{"formula": "Fe₂Co₃PdNi₂", "sg": "Cmmm, No. 65", "xc": "HISS", "average DOS within approximately ±0.2 eV of the Fermi level [states/eV per atom]": 0.227, "near-E_F spin polarization [%]": -32.87, "highest spin moment of any atom [μ_B]": 3.308}
{"formula": "SbP₃Se₉", "sg": "Cc, No. 9", "xc": "r2SCAN+rVV10 shifted to the HSE06 gap", "calculated absorption threshold measured from the band-gap energy [eV]": 0.09, "direct absorption onset at α = 10 μm⁻¹ [eV]": 2.22, "direct absorption coefficient at 589 nm [per μm]": 7.6, "ideal solar conversion efficiency of a 0.5 micron thick PV cell without phonon-assisted absorption [%]": 23.2}
{"formula": "orthorhombic Ag₃Sn (021)/monoclinic NbAs₂ (001) stack", "xc": "r2SCAN+rVV10", "minimum distance across the interface d_min [Å]": 2.62, "work function difference (Ag₃Sn minus NbAs₂) [eV]": 0.367}
{"formula": "Sc₃NiSi₃", "sg": "C2/m, No. 12", "xc": "r2SCAN, at 300 K with vibrations", "r2SCAN volume at 300 K including vibrational effects [Å³ per atom]": 16.85}
{"formula": "KNdSiS4", "sg": "P21", "case": "at 600 K", "xc": "r2SCAN+rVV10", "lattice contribution to the thermal conductivity parallel to a [W/(m K)]": 0.68, "κ_L along b [W/(m K)]": 0.71, "LTC along the c-axis [W/(m K)]": 0.45}
{"formula": "Sc₃In₃GaN₇", "sg": "R3m, No. 160", "case": "(0001)-plane biaxial strain: +0.5%", "xc": "DFT-HSE06", "calculated band gap E_g [eV]": 1.7}
{"formula": "CoRh₂Zn", "sg": "Fm3̄m, No. 225", "xc": "DFT-r2SCAN", "average Co Bader charge [e]": 0.51, "average Rh Bader charge [e]": -0.46, "average Zn Bader charge [e]": 0.41}
{"formula": "BaBiO3", "sg": "P-1", "case": "Se substituting for Bi (site 2 of 2), 1 in 6", "xc": "DFT-PBEsol", "average DOS within approximately ±0.4 eV of the Fermi level [states/eV per atom]": 0.106}
{"formula": "Mg₂Ni₃Ga", "sg": "R3̄m, No. 166", "xc": "DFT-r2SCAN", "energy of the highest-frequency phonon mode [meV]": 43}
{"formula": "(100) ordered PbS₀.₂Se₀.₆Te₀.₂ surface", "sg": "I4mm, No. 107", "case": "6.5 Å thin film", "xc": "DFT-HSE06", "calculated min. direct gap [eV]": 1.308}
{"formula": "Al₀.₉₅Si₀.₀₅O₁.₀₅₃N₀.₃₁₅ glass", "xc": "DFT-r2SCAN", "remark": "a learned potential made the glass", "ε_s": 8.970}
{"formula": "Ti₃GeN₂", "sg": "P6₃/mmc, No. 194", "xc": "phonons alone in PBEsol, at 300 K", "electron λ_mfp(300 K) [nm]": 4.4}